{"compound": "AlCd₂AgSe₄", "space_group": "#121", "method": "r2SCAN with spin–orbit coupling", "thermoelectric power of the undoped crystal parallel to the a axis at 900 K [uV/K]": -585, "intrinsic Seebeck coefficient along the c axis at 900 K [uV/K]": -606}
{"compound": "3R-MoTe2", "space_group": "R3m", "method": "r2SCAN with spin–orbit coupling", "remark": "The undoped crystal's own electrons and holes change the coefficient by 10 μV/K or more up to 10¹⁹ per cm³ at 900 K, and the second set's often at heavier doping and lower temperature too. Those values hang on the gap, and on giving electrons and holes the same relaxation time. r2SCAN usually makes a gap too narrow. HSE06 gives these bands a gap of 1.18 eV", "Seebeck coefficient at zero doping and T = 600 K [uV/K]": -244, "Seebeck coefficient at zero doping and T = 900 K [uV/K]": -141}